Simulation summary

GaNiTa (No. 62) / r2SCAN, harmonic / one-dimensional root-mean-square displacement of nickel at 298 K from r2SCAN: 0.07 angstrom